Simulation summary

crystal  symmetry  method  remark  result
cubic AlNiMoTa  F-43m  EAM (force field)  -  conventional cell volume 250.9 Å³; number of atoms in the cell 16
AlB2-type Ga2Ba  -  r2SCAN+SOC  -  conventional cell volume 86.55 Å³; number of formula units Z 1; volume per atom 28.85 Å³
CoTi2O5  Cmcm  r2SCAN+U  -  conventional cell volume (Z = 4) 367.4 Å³
monoclinic Mo2S3Se  Cm  PET-OMat-S+D3(BJ) (machine-learned potential)  -  conventional cell volume 215.3 Å³; number of formula units Z 2; volume per atom 17.94 Å³
corundum-type divanadium trioxide  R-3c  DFT-PBEsol  doubtful  conventional cell volume (hexagonal axes, 30 atoms) 281.9 Å³
CaCo3(P2O7)2  P21/c  r2SCAN+U  -  conventional cell volume (44 atoms) 495.9 Å³
rhombohedral NO2H3F4  R3  r2SCAN+D4  -  conventional cell volume (hexagonal axes, Z = 3) 373.8 Å³
monoclinic WTlCsO4  C2/m  DFT-r2SCAN  -  conventional cell volume (Z = 4) 596.7 Å³; volume per atom 21.31 Å³